Computed values

Formula, Symmetry, Case, Method, Remark, Result, experiment
monolayer GaTe on Al(111), -, -, r2SCAN+rVV10, -, unrelaxed work of adhesion 0.328 J m-2; interlayer spacing at the contact 3.365 angstrom; contact work function 4.106 eV, -
Au4AgSn3, Pmm2, -, DFT (PBEsol), -, volume 21.7 Å^3/atom, -
zinc-blende CdTe, F-43m, Ni on Cd's site, HSE06 hybrid DFT, -, (-/0) CTL above the VBM 1.11 eV; (-/0) CTL below the CBM 0.46 eV, "CdTe (F-43m): defect level below the conduction band 0.92 eV (for Ni, deep acceptor, Cd site)"
LaNbO4(110) (C2/c) with a Cr5B3(112) (I4/mcm) overlayer, -, -, r2SCAN+rVV10, -, shortest nearest-neighbor distance across the interface 1.85 angstrom; interface dipole 2.35 eV, -
Pt2IrNi8, "P-1, No. 2", -, r2SCAN meta-GGA, -, DOS(EF) 0.99 per eV per atom, -
ordered Si0.5Sn0.5, "P-4m2, No. 115", -, r2SCAN meta-GGA, -, Debye temperature from elastic constants 325.9 K, -
ZnMg2Se2S, "Cmc21, No. 36", -, r2SCAN meta-GGA, -, high-frequency dielectric constant 4.62; phonon contribution to the static permittivity 2.81; index of refraction 2.15; linear birefringence 0.026; reflectivity below the band gap 0.133; electronic polarizability αe 18.7 Å³ per formula unit, -
AlB2-type Ga2Ba, -, -, r2SCAN meta-GGA, -, average Bader volume of Ba 29.9 Å3; average Bader volume of Ga 28.4 Å3, -
CuSc2As, "P21/m, No. 11", -, r2SCAN meta-GGA, -, As 4p orbital occupancy per atom 4.1; band center ε_4p − EF of occupied As states -3.77 eV, -
Zn0.1875Cd0.8125Te/Cd0.8125Mg0.1875Te on Zn0.125Cd0.875Te(001), -, -, HSE06+SOC, -, CBO (Cd0.8125Mg0.1875Te − Zn0.1875Cd0.8125Te) 0.118 eV; VBO (Zn0.1875Cd0.8125Te − Cd0.8125Mg0.1875Te) 0.116 eV; calculated bandgap of Zn0.1875Cd0.8125Te 1.33 eV; calculated bandgap of Cd0.8125Mg0.1875Te 1.56 eV, -
VCrSc2O6, "R3, No. 146", -, r2SCAN+U, -, elastic stiffness constant C15 -9.4 GPa, -
GaCa6N5, "P63/mcm, No. 193", "H interstitial defect, in the growth environment that most promotes this defect", r2SCAN with HSE06 band edges, further charges may be stable, energy of defect formation with the Fermi level at the gap centre -0.35 eV, -
Cu2PtPd, "R3m, No. 160", -, r2SCAN meta-GGA, -, electric field gradient Vzz at Pd 0.84 ×10²¹ V/m²; Pd quadrupolar asymmetry parameter ηQ 0.00; size of the Pd NMR quadrupolar coupling CQ 13.4 MHz; highest NQR transition frequency for Pd 4.01 MHz, -
Ba2YCu4O8, Cmmm, -, PBE+D3, -, modulus of elasticity in shear (isotropic) 42.8 GPa; isotropic modulus of elasticity E 114 GPa; Poisson coefficient ν in the isotropic approximation 0.332; elastic tensor component C11 258 GPa; elastic tensor component C12 77.7 GPa; elastic tensor component C13 108 GPa, -
Ba2Ag2SeTeF2, P4mm, -, TASK, -, electron effective mass 0.42 mₑ, -
FeMnCuS4, "P4122, No. 91", -, r2SCAN meta-GGA, -, modulus of rigidity 39.3 GPa; Young's modulus (Y) 102 GPa; lateral contraction ratio ν 0.30; mass per unit volume 4.21 g/cm³; bulk modulus under hydrostatic loading 86.9 GPa; universal anisotropy index A^U 0.15, -